Calculated properties

compound; symmetry; method; electronic density of states at the Fermi level N(EF) [per eV per atom]
Sn3ZnPt4Y2; P-4m2; DFT-r2SCAN; 0.48
GdOs2; P63/mmc; DFT-r2SCAN; 0.88
Rh13Mg3; Amm2; DFT-r2SCAN; 1.10
LaNiIr2Al4; R-3m; DFT-r2SCAN; 0.39
Zn5IrMg6; P2/m; DFT-r2SCAN; 0.28
Ga3Pd4Mg; R-3m; DFT-r2SCAN; 0.30
Zr2RhPt5; Pbam; DFT-r2SCAN; 0.42
InIrSc2; P4/mmm; DFT-r2SCAN; 0.51
Au12CuMg3; P4/mmm; DFT-r2SCAN; 0.31
Ga2Pd3Hf; P-3m1; DFT-r2SCAN; 0.39
ZnRuCa; Imma; DFT-r2SCAN; 0.53
Os2Eu3O10; C2/m; DFT-r2SCAN; 0.76
GaNi2Hf2; Cmmm; DFT-r2SCAN; 0.60
PtBi3; P21/m; r2SCAN+rVV10; 0.40
Al2Ag4Mg3; C2/m; DFT-r2SCAN; 0.22
LaNi4Sn; Cmmm; DFT-r2SCAN; 0.83
Mn2Hf2Si2C; C2/m; DFT-r2SCAN; 0.41
ordered Pd2Sn0.5Si0.5; Pnma; DFT-r2SCAN; 0.20
PtNiCo2; I-4m2; DFT-r2SCAN; 0.69
GaScSr; P4/nmm; DFT-r2SCAN; 0.45
Zn2Au2Y3Si4; Immm; DFT-r2SCAN; 0.32
Al5Ta4; I4/mmm; DFT-r2SCAN; 0.34
NiGe; P6/mmm; DFT-r2SCAN; 0.59
In3Co28La18; I4/mmm; DFT-r2SCAN; 0.61
AgCu2; I4/mmm; DFT-r2SCAN; 0.30
GdCBr; C2/m; r2SCAN+rVV10; 0.28
L10 PtCo; P4/mmm; DFT-r2SCAN; 0.70
NiV3Hf2; R-3m; DFT-r2SCAN; 0.89
Pt6RhTi2; C2/m; DFT-r2SCAN; 0.72
Pd2Rh7La3; R-3m; DFT-r2SCAN; 0.78
Pr5Ru19P12; P-62m; DFT-r2SCAN; 0.45
Sn6Co4Mg; I-42m; DFT-r2SCAN; 0.42